{"compound": "marcasite-type RuTe2", "space_group": "Pnnm", "method": "r²SCAN", "cell volume V (Z = 2) [Å³]": 138.8}
{"compound": "orthorhombic V7O8", "space_group": "Amm2", "method": "r²SCAN+U", "unit cell volume [Å³]": 311.1, "number of formula units Z": 2, "volume per atom [Å³]": 10.37}